Simulation summary

r2SCAN with HSE06 band edges gives a Sb-for-Ge substitution in CdAg<sub>2</sub>GeS<sub>4</sub> [No. 31] a (0/+) thermodynamic transition level above the valence band edge of 1.15 eV, a (0/+) thermodynamic transition level below the conduction band edge of 0.61 eV, a (-/0) thermodynamic transition level above the valence band edge of 1.35 eV and a (-/0) thermodynamic transition level below the conduction band edge of 0.41 eV.
TASK predicts that niobium dioxide [No. 136] (on the lattice of TiO2) has a DOS near E<sub>F</sub> (about ±0.2 eV) of 0.580 states/eV per atom.